Computed values

We ran r2SCAN on MgC2 (P42/mnm) and found that its unit cell volume (Z = 2) is 76.44 Å³.